Computed values

| Formula | Symmetry | System | Theory | Electronic density of states near the Fermi level (within about 0.4 eV) [states/eV per atom] |
|---|---|---|---|---|
| W2MoO9 | P4/mmm | at 5 GPa | DFT-PBE | 0.096 |